Compound; Symmetry; Theory; Result
Au-Ag-Sn compound Au4Ag5Sn3; P3m1, #156; PET-OMat-S (machine-learned potential); "volume of the conventional unit cell 237.6 Å³; number of atoms in the cell 12; volume per atom 19.80 Å³"
orthorhombic TlI; -; r2SCANh; unit cell volume (8 atoms) 322.2 Å³
PdAu2Ga3; P21/m; r2SCAN meta-GGA; "conventional cell volume (Z = 4) 408.7 Å³; volume per atom 17.03 Å³"
Bi2S6O21; P-1, #2; r2SCAN+rVV10; unit cell volume (58 atoms) 755.7 Å³
Zr-Os-Ir-Al compound ZrOsIrAl; F-43m, #216; r2SCAN meta-GGA; unit cell volume (Z = 4) 250.1 Å³
Na4TiP2O9; Cmme, #67; PET-OMAD-S (machine-learned potential); "unit cell volume 835.0 Å³; number of formula units Z 4"
Au-Ag compound AuAg; Pmma, #51; r2SCAN meta-GGA; "volume of the conventional unit cell 69.69 Å³; number of atoms in the cell 4"
Sr-Mg-In-Ga compound SrMgIn2Ga2; P-3m1, #164; r2SCAN meta-GGA; cell volume V (6 atoms) 146.3 Å³